Simulation summary

When Sr$_2$Co$_2$As$_2$N [C2/m] is calculated with r2SCAN, the relative change in magnetic moment per unit volumetric strain, (dM/M)/(dV/V) is 1.50 and the B is 63.0 GPa.

When a W$_{\mathrm{Ta}}^{0}$ center (site 2 of 3) in Ta$_2$NbW$_3$ [Cmmm] (36-atom cell, chemical potentials of the pure elements) is calculated with LDA (remark: doubtful: it includes the strain energy of another functional's geometry), the E$_f$ is 0.1 eV.

When Tl$_2$In$_2$SnCl$_6$ [C2/m] is calculated with r²SCAN+rVV10, the hole effective mass along the b axis is 0.84 m₀, the valence-band hole effective mass at an angle of 18° to a is 0.98 m₀ and the effective hole mass along a direction tilted 18° from the normal to the a–b plane is 12 m₀.

When Ba$_{11}$InSb$_2$As$_7$ [Iba2] is calculated with r²SCAN+rVV10, the theoretical density is 5.38 g/cm^3, the formation energy ΔE$_{cp}$ relative to the most competing phases is 29 meV atom⁻¹ and the atomisation energy per atom is 3.86 eV/atom.

We ran BEEF-vdW on BaScHg$_2$Al$_2$ [P-3m1] and found that its formation enthalpy is -0.3 eV/atom.

When CsCuPuSe3 [Cmcm] is calculated with r²SCAN+rVV10, the average volume of cesium atoms by Bader partitioning is 36.9 Å³, the average volume of copper atoms by Bader partitioning is 14.6 Å³, the average volume of plutonium atoms by Bader partitioning is 19.6 Å³ and the average volume of selenium atoms by Bader partitioning is 33.8 Å³.

When LaPd5Cu2 [I4/mmm] is calculated with r2SCAN, the total magnetic moment per atom is 0.0 μB/atom.

When KTlB2Cl8 [R-3] is calculated with r²SCAN+rVV10, the atomic volume is 25 Å³/atom.

We ran r2SCAN on Rh3S8 [R-3] and found that its L* value is 71, its CIELAB a* is 4, its CIELAB yellow-blue coordinate b* is 0.00 and its CIELAB chroma is 4.

We ran r²SCAN+rVV10 on Ta$_8$Nb$_8$InSe$_6$S [Cm] and found that its formation enthalpy is -0.6 eV/atom.

When Au$_2$InGa$_3$ [P-1] is calculated with r2SCAN, the occupation n_5d per Au atom is 9.5, the mean energy of the filled gold 5d states measured from the Fermi level is -5.34 eV, the occupation n_5s per In atom is 1.3, the mean energy of the filled indium 5s states measured from the Fermi level is -4.89 eV, the occupation n_5p per In atom is 1.8 and the mean energy of the filled indium 5p states measured from the Fermi level is -4.10 eV.

When P212121 BaSiO3(001) on I41/amd NbBO4(110) is calculated with r²SCAN+rVV10 with HSE06 band edges, the valence band offset E$_v$(BaSiO$_3$) − E$_v$(NbBO$_4$) is 0.91 eV and the conduction band offset E$_c$(BaSiO$_3$) − E$_c$(NbBO$_4$) is 3.07 eV.

When KCr2Cl6 [P-31m] is calculated with r²SCAN+U+rVV10, the absolute value of the nuclear quadrupole coupling constant of chromium is 19.4 MHz, the frequency of the uppermost Cr NQR line is 9.70 MHz, the V$_{zz}$ at the Cl nucleus is 11.7 ×10²¹ V/m², the quadrupole asymmetry parameter for chlorine is 0.63, the absolute value of the nuclear quadrupole coupling constant of chlorine is 23.0 MHz and the frequency of the uppermost Cl NQR line is 12.3 MHz.

When In$_2$GaP$_3$ [I-4m2] is calculated with LDA, the calculated minimum direct band gap is 0.793 eV.

We ran r²SCAN+rVV10 on Na$_2$MnGeSe$_4$ [I-4] and found that its atomic volume is 26 Å³/atom.

We ran r²SCAN+rVV10 on BiSnTe$_3$ [R3m] and found that its atomic volume is 33 Å³/atom.

When Hf$_4$NO [P2$_1$/c] is calculated with SevenNet-0 (machine-learned potential), the minimum optical phonon frequency ω$_{min}$ at the Γ point (imaginary modes negative) is -126.9 cm⁻¹.

We ran mBEEF on Fe$_3$Ni [Immm] (remark: doubtful: it includes the strain energy of another functional's geometry) and found that its formation enthalpy is -0.1 eV/atom.

When Ti$_3$Si$_2$ [P4/mbm] is calculated with PBEsol+DMFT, the largest lasting magnetic moment of any d shell in the paramagnetic regime is 0.195 Bohr magnetons, the largest instantaneous d-shell moment m$_{inst}$ is 1.648 Bohr magnetons and the effective mass enhancement is 1.182.

We ran r2SCAN on Zn4Ga2Al3 [P3m1] and found that its Fermi-level DOS projected onto Zn 3d orbitals (per eV per Zn atom) is 0.012, its Fermi-level DOS projected onto Ga 4s orbitals (per eV per Ga atom) is 0.10, its Fermi-level DOS projected onto Ga 4p orbitals (per eV per Ga atom) is 0.30 and its Fermi-level DOS projected onto Al 3p orbitals (per eV per Al atom) is 0.28.

When GdNpO5 [C2/c] is calculated with r²SCAN shifted to the HSE06 gap, the index of refraction for c-polarized light (589 nm) is 2.11, the refractive index along a* (λ = 589 nm) is 2.23 and the refractive index for 589 nm light polarised parallel to the b-axis is 2.30.

We ran r2SCAN on delafossite YbAgO$_2$ and found that its shear modulus is 30.9 GPa, its modulus of elasticity in tension is 85.3 GPa, its transverse contraction ratio is 0.38, its theoretical density is 8.23 g/cm^3, its B is 116 GPa and its universal anisotropy index A^U is 7.5.

We ran r²SCAN+rVV10 on CsCeCdSe$_3$ [Cmcm] and found that its Pugh ratio (K/G) is 1.60, its compressional wave velocity is 2.92 km s⁻¹, its shear-wave speed c$_s$ is 1.71 km s⁻¹, its Debye sound velocity v$_D$ is 1.89 km s⁻¹, its Debye temperature is 176 K and its κ$_L$,min is 0.34 W/mK.

We ran HSE06 on C9H12N2O4 [P21] and found that its calculated lowest direct bandgap is 3.88 eV and its calculated E$_g$ (with SOC) is 3.80 eV.